{"formula": "AuBa2P", "sg": "No. 225", "xc": "r2SCAN+rVV10", "volume of the unit cell (Z = 4) [Å³]": 478.7, "volume per atom [Å³]": 29.92}